Calculated properties

RhZn3As3 [No. 194]
functional: r²SCAN+rVV10
total magnetization: 0.00 μB per formula unit

MgZrSb2O8 [No. 71]
functional: r2SCAN
total spin moment per formula unit: 0.00 μB

NbSe2Cl2 [P-1]
functional: HSE06+D3
total spin moment per formula unit: 0.00 μB

Fe2TiO5 [No. 63]
functional: r²SCAN+U
magnetic moment per formula unit: 0.00 μB

Co2Cu2InAl [No. 187]
functional: PBEsol
remark: another spin order may be lower
total spin moment: 1.92 μB/formula unit

Ni2NF [R3m]
functional: PBE+U
remark: another spin order may be lower
magnetic moment: 3.03 μB/formula unit

Na4Mn3TiSe8 [No. 166]
functional: r2SCAN
total spin moment: 13.00 μB per formula unit

Ti3NH4 [No. 166]
functional: r2SCAN
total magnetic moment: 0.00 μB/formula unit

Li3EuPt3Ni5 [R3m]
functional: PBE+U
remark: another spin order may be lower
magnetic moment: 6.19 μB/formula unit

Ba2InAlO5 [No. 194]
functional: r2SCAN
total spin moment: 0.00 μB per formula unit

Ba2Mo3O10 [No. 12]
functional: r²SCANh
total magnetic moment: 0.00 μB/formula unit

Pt5NiZn4 [No. 123]
functional: vdW-DF-cx
remark: another spin order may be lower
total spin moment: 0.78 μB/formula unit

B2 ZrRh
functional: r2SCAN
net magnetic moment: 0.00 μB per formula unit

BaPbSi2O6 [No. 63]
functional: r2SCAN
magnetic moment: 0.00 μB/formula unit

La12Pd24Zn8Ga [No. 221]
functional: r2SCAN
total spin moment: 0.00 μB/formula unit

cubic SrRuO3
functional: r2SCAN
total spin moment per formula unit: 2.11 μB